DFT results

MACE-MPA-0 (machine-learned potential) gives trigonal ZrTa₂C₃ (P3̄m1, no. 164) a cell volume (6 atoms) of 70.28 Å³ and a volume per atom of 11.71 Å³.
PET-OMat-S (machine-learned potential) predicts that monoclinic AuIn₂Sn₂ (C2/c, no. 15) has a unit cell volume of 518.1 Å³ and a number of atoms in the cell of 20.
DFT (r2SCAN) gives Ag5CdSn2 (Pmm2) a cell volume V (Z = 1) of 155.7 Å³.
PBE+D3(BJ) gives hexagonal WMoS₄ (P6̄m2, no. 187) a unit cell volume of 104.1 Å³ and a number of formula units Z of 1.